Calculations on Co on Ga's site in AgCd2GaSe4 [I-42m] with HSE06 hybrid DFT yield a (-/0) acceptor level above the valence band of 0.11 eV and a (-/0) acceptor level below the conduction band of 1.33 eV. Calculations on Se vacancy in YMgAlSe4 [Imma] (site 8i at 0.24 0.25 1.0) with HSE06 hybrid DFT (remark: further charges may be stable) yield a (+/2+) double donor level above the valence band of 1.31 eV, a (+/2+) double donor level below the conduction band of 0.09 eV, a (0/+) donor level above the valence band of 1.37 eV and a (0/+) donor level below the conduction band of 0.02 eV.